Crystal & Symmetry & Case & Theory & Remark & Highest power factor normalised by the relaxation time at 300 K [×10¹⁰ W/(m K² s)] & Highest power factor normalised by the relaxation time at 600 K [×10¹⁰ W/(m K² s)] & Highest power factor normalised by the relaxation time at 900 K [×10¹⁰ W/(m K² s)] \\
\hline
SrAg$_2$Se$_2$ & P$\bar{3}$m1 & holes & r2SCAN with spin–orbit coupling & The undoped crystal's own electrons and holes change the coefficient by 10 μV/K or more up to 10¹⁸ per cm³ at 900 K, and the second set's often at heavier doping and lower temperature too. Those values hang on the gap, and on giving electrons and holes the same relaxation time. r2SCAN usually makes a gap too narrow. HSE06 gives these bands a gap of 1.39 eV & 9.6 & 33 & 60 \\